Calculated properties

crystal, space group, functional, result
ZrCrIr6 intermetallic, P4/mmm, MACE-MPA-0 (machine-learned potential), conventional cell volume 120.4 Å³; number of atoms in the cell 8; volume per atom 15.04 Å³
Mg3SiSe, P3m1, LDA, conventional cell volume (5 atoms) 106.3 Å³; volume per atom 21.26 Å³
Co4GeSi3, R3, GFN1-xTB (tight binding), conventional cell volume (hexagonal axes) 278.2 Å³; number of formula units Z 3
PdPtIn2, Fm-3m, LDA, conventional cell volume (Z = 4) 270.1 Å³; volume per atom 16.88 Å³
Mg4SSeTe2, P-42m, SCAN, conventional cell volume 228.3 Å³; number of atoms in the cell 8; volume per atom 28.54 Å³
barium strontium vanadium oxide (Ba3SrV2O8), Amm2, r2SCAN, conventional cell volume 407.2 Å³; number of atoms in the cell 28; volume per atom 14.54 Å³
magnesium cadmium selenide (Mg5CdSe6), P31m, PBEsol, conventional cell volume (12 atoms) 317.7 Å³
Rb2KAs, P63/mmc, r2SCAN, conventional cell volume (Z = 2) 325.8 Å³; volume per atom 40.73 Å³
ScReF7, I4mm, r2SCAN+rVV10, conventional cell volume 243.5 Å³; number of formula units Z 2
K2Cs2SSe, P4mm, r2SCAN, conventional cell volume (6 atoms) 239.8 Å³
Ag2ZnSiS2Te2, C2, PBEsol, conventional cell volume 384.6 Å³; number of formula units Z 2
Ti2MoAl intermetallic, Fm-3m, AM05, conventional cell volume (Z = 4) 249.3 Å³; volume per atom 15.58 Å³